DFT results

Crystal	Space group	Theory	Remark	Total spin moment [μB per formula unit]
trigonal VHfWO₆	P312, #149	PBEsol+SOC	not the ground state	2.87
CrSnAsO6	P42nm	r2SCAN+U	-	0.00
tetragonal Al₃CoMn₂	P4/mmm, #123	r²SCAN	-	0.00
rhombohedral Ni₂Pt₃CoFe₂	R3m, #160	revPBE	another spin order may be lower	9.62
Ba4Ir3O10	Cmce	r²SCAN	the magnetic order is undecided	1.00
hexagonal Ta₃Mn₃YGe₆	P6mm, #183	PBEsol	another spin order may be lower	5.99
orthorhombic NbSiAs	Cmcm, #63	PBE	-	0.00
tetragonal CuNiMn	I4mm, #107	AM05+SOC	another spin order may be lower	3.93
tetragonal FeAg₈	I4/mmm, #139	r²SCAN	not the ground state	3.03
rhombohedral PbBaF₆	R3̄m, #166	HSE06	-	0.00
trigonal Al₂Cr₃TiC₂	P3m1, #156	r²SCAN	-	0.00
rhombohedral BeSiN₂	R3m, #160	r²SCAN	-	0.00
rhombohedral SrNa₄Sb₂	R3̄m, #166	r2SCAN+rVV10	-	0.00
hexagonal ZnPdSm	P6̄2m, #189	r²SCAN	other calculations of this phase find no net moment	5.89
Ba8Sr2Au3IrO16	Pmm2	r²SCAN	the magnetic order is undecided	2.00
cubic GaMn₂Cr	Fm3̄m, #225	AM05	doubtful	1.04
orthorhombic ZnLi₄N₂	Immm, #71	r²SCAN	-	0.00
orthorhombic Ta₂SrSb₂O₉	Fmm2, #42	r²SCAN	-	0.00
YOBr	P4/nmm	vdW-DF3-opt2	-	0.00
cubic NiS	Fm3̄m, #225	r2SCAN+rVV10	-	0.00
tetragonal Ru₂RaB₂	I4/mmm, #139	r²SCAN	-	0.00
tetragonal BeCo₅Ta₂B₂	P4/mbm, #127	PBE	-	0.00
orthorhombic AlPt₂	Pmma, #51	r²SCAN	-	0.00
orthorhombic Cr₃VC₄	Pmmm, #47	PBE	another spin order may be lower	3.11